{"compound": "Ba5Sn3", "space_group": "I4/mcm", "method": "r2SCAN", "bulk modulus [GPa]": 23}
{"compound": "GaInAl2O6", "space_group": "P-3m1, trigonal", "method": "PBEsol", "bulk modulus [GPa]": 204}
{"compound": "tetragonal TlInSe2", "space_group": "I4/mcm", "method": "LAK, Reuss's bound, as under hydrostatic pressure", "bulk modulus [GPa]": 23}
{"compound": "Ga3AlSb4", "space_group": "P-43m, cubic", "method": "r2SCAN+rVV10", "bulk modulus [GPa]": 56}
{"compound": "In3Se4", "space_group": "C2/m, monoclinic", "method": "r2SCAN+rVV10", "bulk modulus [GPa]": 48}
{"compound": "Bi2Cu(SeO3)4", "space_group": "P21/c, monoclinic", "method": "r2SCAN", "bulk modulus [GPa]": 35}
{"compound": "CuAlF6", "space_group": "P21/c", "method": "r2SCAN+rVV10", "bulk modulus [GPa]": 58}
{"compound": "Ca3Al11", "space_group": "Immm", "method": "r2SCAN", "bulk modulus [GPa]": 62}
{"compound": "C2H12Cl4N4O2OsS2", "space_group": "P-4, tetragonal", "method": "r2SCAN+rVV10", "bulk modulus [GPa]": 19}
{"compound": "V2Ir3Al", "space_group": "P4/mmm, tetragonal", "method": "r2SCAN", "bulk modulus [GPa]": 262}
{"compound": "Ga3B2As4Sb", "space_group": "Cm, monoclinic", "method": "PET-MAD-S 1.6 (machine-learned potential)", "bulk modulus [GPa]": 79}
{"compound": "Tl23Cu8TcBr48", "space_group": "P-1, triclinic", "method": "r2SCAN+U+rVV10", "bulk modulus [GPa]": 30}
{"compound": "MgSnF6", "space_group": "Fm-3m, cubic", "method": "PBEsol+D3(BJ)-ATM", "bulk modulus [GPa]": 79}
{"compound": "Ba6Pt2Se", "space_group": "C2/m", "method": "r2SCAN+rVV10", "bulk modulus [GPa]": 16}
{"compound": "CdTaNi2", "space_group": "P4/mmm, tetragonal", "method": "r2SCAN", "bulk modulus [GPa]": 145}
{"compound": "Sr2CuSbS5", "space_group": "Cmc21, orthorhombic", "method": "r2SCAN", "bulk modulus [GPa]": 47}
{"compound": "TiZrSSe3", "space_group": "P3m1, trigonal", "method": "rVV10", "bulk modulus [GPa]": 40}
{"compound": "MgRh2Si", "space_group": "Fm-3m", "method": "r2SCAN", "bulk modulus [GPa]": 201}
{"compound": "Sr2Co(SO3)3", "space_group": "P-1, triclinic", "method": "r2SCAN+U", "bulk modulus [GPa]": 48}
{"compound": "Ba2MnS3F2", "space_group": "Pnma, orthorhombic", "method": "r2SCAN", "bulk modulus [GPa]": 43}
{"compound": "NaGeSbO5", "space_group": "C2/c, monoclinic", "method": "r2SCAN", "bulk modulus [GPa]": 104}
{"compound": "ZrTi3N", "space_group": "Pm-3m", "method": "r2SCAN", "bulk modulus [GPa]": 154}
{"compound": "TaNb2Al", "space_group": "P4/mmm, tetragonal", "method": "PET-MAD-S 1.6 (machine-learned potential)", "bulk modulus [GPa]": 149}
{"compound": "Sn2GeSi", "space_group": "I-42d, tetragonal", "method": "r2SCAN", "bulk modulus [GPa]": 59}
{"compound": "Cu3AgGe2Se2Te4", "space_group": "P1, triclinic", "method": "PET-OMat-S (machine-learned potential)", "bulk modulus [GPa]": 48}
{"compound": "Hf6Zr3N", "space_group": "R-3m", "method": "r2SCAN+rVV10", "bulk modulus [GPa]": 120}
{"compound": "MgRhZn2", "space_group": "P4/mmm, tetragonal", "method": "r2SCAN", "bulk modulus [GPa]": 120}
{"compound": "Sc2InS", "space_group": "R3m, rhombohedral", "method": "PBEsol", "bulk modulus [GPa]": 81}
{"compound": "Rb(HF)(H2PO4)", "space_group": "Pna21, orthorhombic", "method": "r2SCAN", "bulk modulus [GPa]": 26}
{"compound": "Sc6MoBi2", "space_group": "P-62m, hexagonal", "method": "r2SCAN", "bulk modulus [GPa]": 70}
{"compound": "La7Rh4Ir", "space_group": "Cm", "method": "r2SCAN", "bulk modulus [GPa]": 59}
{"compound": "AgCd2InS4", "space_group": "I-42m, tetragonal", "method": "LDA", "bulk modulus [GPa]": 66}